Computed values

crystal  space group  method  result
ScTaN2  R3m  r2SCAN  interband ε2 (0.5 eV) 2.4; interband ε2 (0.75 eV) 2.6; interband ε2 (1 eV) 2.6; interband ε2 (1.25 eV) 2.6; interband ε2 (1.5 eV) 2.7; interband ε2 (2 eV) 24
MgIn2Ga  P4/mmm  r2SCAN  interband ε2 (3 eV) 5.9; interband ε2 (5 eV) 1.2